compound & space group & system & functional & remark & result \\
\hline
corundum-type Mg$_{4}$Ta$_{2}$O$_{9}$ & #165 & - & r2SCAN0 & - & calculated E$_{g}$ (direct) 7.022 eV \\
Ca2AgIn7 & P-4m2 & - & r²SCAN & - & hyperbolic spectral bandwidth Δ(ħω) 0.12 eV; mean interband ε″ (800–2500 nm) 32 \\
cobalt disilicide (110)/BiGaO$_{3}$ (001) & - & - & r2SCAN+rVV10 & - & smallest cross-interface atomic separation 1.69 Å; interface dipole barrier 0.08 eV \\
NiPtAu & I4mm & - & r²SCAN & - & intraband plasma frequency 4.23 eV; root mean square (RMS) electron velocity on the Fermi surface 3.60 ×10⁵ m/s; resistivity–mean free path product (ρλ) 12.1 ×10⁻¹⁶ Ω m²; ω$_{p}$,min 3.45 eV; ħω_p (max) 4.57 eV; ρλ along the most favorable axis 10.0 ×10⁻¹⁶ Ω m² \\
K2AuPO4 & P21/m & at 300 K & r²SCAN & - & third-order anharmonic force in classically sampled thermal configurations as a percent of the harmonic force 16 \\
K$_{2}$CdTe$_{2}$ & #72 & - & r2SCAN+rVV10 & - & valence-band separation E$_{v1}$ − E$_{v2}$ 0.00 eV \\
TbNi(SO4)(OH)3 & #19 & - & r2SCAN+U & 4f levels left out & E above hull 8 meV/atom; density ρ 4.51 g cm⁻³; net magnetic moment excluding 4f moments 2 μB per formula unit \\
Ruddlesden–Popper Sr$_{3}$Ti$_{2}$O$_{7}$ & - & conduction-band electrons & r2SCAN + SOC & - & Seebeck coefficient at 900 K and a carrier concentration of 1e+18 cm⁻³ -651 μV K⁻¹; Seebeck coefficient at 900 K and a carrier concentration of 1e+19 cm⁻³ -453 μV K⁻¹; Seebeck coefficient at 900 K and a carrier concentration of 1e+20 cm⁻³ -257 μV K⁻¹; Seebeck coefficient at 900 K and a carrier concentration of 1e+21 cm⁻³ -81 μV K⁻¹ \\
Mn2Ni2SiAs & Pmc21 & - & r²SCAN & - & bulk elastic modulus 135 GPa \\
glassy Si$_{15}$Se$_{85}$ & - & - & r2SCAN+rVV10 & a learned potential made the glass & high-frequency dielectric constant ε$_{∞}$ 5.86; static dielectric constant 7.10 \\
CsBiCl$_{14}$ & #1 & - & r2SCAN+rVV10 & - & E above hull 69 meV/atom; cohesive energy (E$_{coh}$) 2.04 eV atom⁻¹; density ρ 2.60 g cm⁻³; DFT+SOC formation energy -0.665 eV atom⁻¹ \\
LaPd$_{15}$Bi$_{4}$ & #123 & - & r²SCAN & - & V/N 17.5 Å3/atom \\
Na$_{3}$Ca$_{2}$PuO$_{6}$ & #12 & - & r2SCAN+U & - & formation energy from the elements -2.73 eV atom⁻¹ \\
SrLaAg$_{2}$ & #123 & - & r²SCAN & - & formation energy from the elements -0.26 eV atom⁻¹ \\
yttrium oxyorthogermanate (10$\bar{1}$)/silver thiophosphate (100) & - & - & r2SCAN+rVV10 & - & separation work 0.53 J m⁻²; smallest cross-interface atomic separation 2.17 Å; interface dipole barrier -0.10 eV \\
FeInF$_{3}$ & #140 & - & r2SCAN+U shifted to the HSE06 gap & - & refractive index n (λ → ∞) 1.92; electronic contribution to the dielectric constant 3.67; real part of the complex refractive index at 589 nm 1.99; zero-frequency electronic birefringence Δn(0) 0.011; birefringence value (Δn) at λ = 589 nm 0.016; ν$_{d}$ 16 \\